DFT results

r2SCAN-L gives Al4Se3S2 [C2/m] a unit cell volume (Z = 2) of 352.2 Å³ and a volume per atom of 19.57 Å³.

revPBE+D3(BJ) predicts that Sb4SeTe5 [P-1] has a unit-cell volume of 298.9 Å³, a number of formula units Z of 1 and a volume per atom of 29.89 Å³.

PET-MAD-S 1.6+D3(BJ) (machine-learned potential) gives C5H3Br2N [Fmm2] a cell volume of 635.7 Å³ and a number of formula units Z of 4.

SevenNet-0 (machine-learned potential) gives Zn5CrNi2O8 [P4/mmm] a unit-cell volume (16 atoms) of 161.3 Å³.

PET-MAD-S 1.6 (machine-learned potential) gives Ca2HgNSb [P4/mmm] a cell volume of 108.9 Å³ and a number of formula units Z of 1.

GGA-PBEsol gives Ba2Cu2Cr2TeS5 [Pm] a unit cell volume (12 atoms) of 252.0 Å³.

PET-MAD-S 1.6 (machine-learned potential) gives Na3OI [Pm-3m] a volume of the unit cell (5 atoms) of 101.7 Å³ and a volume per atom of 20.34 Å³.

GGA-PBEsol predicts that Fe5AlSi4 [P4/mmm] has a unit cell volume (10 atoms) of 103.9 Å³.

GGA-PBEsol gives LaCo2SiP [I4mm] a unit cell volume of 151.8 Å³, a number of atoms in the cell of 10 and a volume per atom of 15.18 Å³.

r²SCAN gives LuTaO4 (lutetium orthotantalate) [P-4m2] a cell volume V (Z = 1) of 66.76 Å³ and a volume per atom of 11.13 Å³.

r²SCAN gives CrTi4N5 [I4/mmm] a cell volume V (20 atoms) of 187.4 Å³ and a volume per atom of 9.370 Å³.

r2SCAN+rVV10 predicts that Mg2Ni3Si Laves phase has a unit-cell volume (hexagonal axes) of 230.9 Å³ and a number of atoms in the cell of 18.

SOGGA gives HfSi (hafnium monosilicide) [Cmcm] a cell volume V of 132.1 Å³ and a number of atoms in the cell of 8.

r²SCAN predicts that Y2ZrO5 [P21/m] has a cell volume of 220.8 Å³, a number of formula units Z of 2 and a volume per atom of 13.80 Å³.

r²SCAN gives Mn3Se2S4 [Pbca] a unit cell volume (36 atoms) of 709.2 Å³.

GGA-PBEsol predicts that NaCaLaI6 [P312] has a conventional cell volume (9 atoms) of 367.8 Å³.

WC gives BaSrCoMnO5 [Pmmm] a unit cell volume (Z = 1) of 113.9 Å³ and a volume per atom of 12.65 Å³.

HSE12 predicts that Pd4S (tetrapalladium sulfide) [P-421c] has a conventional cell volume (Z = 2) of 148.0 Å³.

r2SCAN+rVV10 gives AlBNP [P3m1] a unit cell volume of 128.6 Å³ and a number of formula units Z of 3.

r²SCAN gives GeIrTe [P21] a unit cell volume of 243.4 Å³, a number of formula units Z of 4 and a volume per atom of 20.28 Å³.

SevenNet-0 (machine-learned potential) gives Ba2TiNbTe6 [P-3m1] a unit cell volume (Z = 1) of 322.3 Å³.

PET-OMat-S (machine-learned potential) gives Hg4Se2STe [I-42m] a conventional cell volume of 499.8 Å³ and a number of formula units Z of 2.

HSEsol predicts that Cs3Bi2Br9 (caesium bismuth bromide) [P-3m1] has a unit cell volume (Z = 1) of 535.4 Å³ and a volume per atom of 38.24 Å³.

optB86b-vdW predicts that Hf2O [Pnnm] has a volume of the conventional unit cell (Z = 2) of 90.56 Å³ and a volume per atom of 15.09 Å³.

r2SCAN+rVV10 predicts that C10H8Br2N2Zn [P-1] has a conventional cell volume of 553.8 Å³ and a number of formula units Z of 2.

r²SCAN predicts that CsRbSn2I5Cl [Pmc21] has a unit cell volume of 878.8 Å³ and a number of formula units Z of 2.

r2SCAN+rVV10 predicts that Na2CaSnAs2 [Pmc21] has a unit cell volume of 301.7 Å³ and a number of formula units Z of 2.

GGA-PBEsol gives Li2TaNbO6 [C2] a unit cell volume (20 atoms) of 238.2 Å³.

r²SCAN gives Ga6PAs5 [C2] a unit cell volume of 535.3 Å³ and a number of atoms in the cell of 24.

PET-OMat-S (machine-learned potential) gives CaCu5 [P6/mmm] a unit cell volume of 90.80 Å³ and a number of formula units Z of 1.

N12 predicts that Y2Ir2Co [Immm] has a unit cell volume (10 atoms) of 187.7 Å³.

r²SCAN predicts that Ac2RhTl4In4 [P4/mmm] has a cell volume (Z = 1) of 303.3 Å³.